Computed values

Calculations on BaIr$_2$B$_2$ (space group I4/mmm, tetragonal) with HSE06 with spin–orbit coupling yield an intrinsic carrier concentration at 300 K of 1e+21 cm⁻³, an intrinsic carrier concentration at 600 K of 1.1e+21 cm⁻³ and an intrinsic carrier concentration at 900 K of 1.1e+21 cm⁻³.
With HSE06 with spin–orbit coupling, we obtain for Zn$_2$GeSiAs$_4$ (space group I-42m, tetragonal) an intrinsic carrier concentration at 300 K of 3.8e+15 cm⁻³, an intrinsic carrier concentration at 600 K of 4.6e+17 cm⁻³ and an intrinsic carrier concentration at 900 K of 3.3e+18 cm⁻³.
Calculations on ZnP4 (space group P41212) with HSE06 with spin–orbit coupling yield an intrinsic carrier concentration at 900 K of 3.7e+16 cm⁻³.
Calculations on TiP-type HfAs (space group P63/mmc) with HSE06 with spin–orbit coupling yield an intrinsic carrier concentration at 300 K of 6.5e+20 cm⁻³, an intrinsic carrier concentration at 600 K of 7.5e+20 cm⁻³ and an intrinsic carrier concentration at 900 K of 8.9e+20 cm⁻³.